- carbon diselenide (CSe2) in Pnma: rev-vdW-DF2 unit cell volume (Z = 4) 342.7 Å³, volume per atom 28.56 Å³
- AgK2S8Sn3 in R3m: r²SCAN+rVV10 unit cell volume (hexagonal axes, 42 atoms) 1136 Å³, volume per atom 27.05 Å³
- AuBr5K2 in I4mm: MACE-MPA-0 (machine-learned potential) unit cell volume (16 atoms) 572.0 Å³
- BaNaO6V2 in P4/mmm: PBE+U unit cell volume (10 atoms) 117.3 Å³, volume per atom 11.73 Å³
- Cu2Fe4Ti5Zr in I4/mmm: PBEsol unit cell volume 323.5 Å³, number of atoms in the cell 24, volume per atom 13.48 Å³
- O6Si2Sn in C2: rigid-ion Morse (force field) unit cell volume (18 atoms) 266.8 Å³
- Hf3K2O8 in Cmcm: HSE06 unit cell volume (104 atoms) 1772 Å³
- K3RbSe2 in P-4m2: r2SCAN unit cell volume 235.7 Å³, number of formula units Z 1, volume per atom 39.29 Å³